Computed values

crystal; symmetry; system; theory; result
tetragonal Sr₂PdPt₃As₄; P4̄m2; -; DFT-r2SCAN; "width of the photon-energy range with hyperbolic dispersion 0.00 eV; average imaginary part of the interband relative permittivity (800–2500 nm) 31"
tetragonal YbBi₂O₄I; P4/mmm; T = 300 K; DFT-r2SCAN; "cutoff frequency for 50% of the phonon heat transport 65 cm⁻¹; cutoff frequency for 90% of the phonon heat transport 282 cm⁻¹"
monoclinic EuGd₂BeO₅; P2₁/c; Eu-151 Mossbauer data; DFT-r2SCAN; "Eu Mössbauer isomer shift with respect to EuF₃ -11.7 mm/s; Eu quadrupole coupling constant 10.72 mm/s; principal EFG component V_zz at the Eu site 8.53 ×10²¹ V/m²; asymmetry parameter of the electric field gradient at Eu 0.17"
orthorhombic Zr₂Cr₄Si₅; Ibam; -; DFT-r2SCAN; "reflectivity for light of wavelength 450 nm 48 %; reflectivity for light of wavelength 550 nm 49 %; reflectivity for light of wavelength 633 nm 52 %; reflectivity for light of wavelength 650 nm 52 %"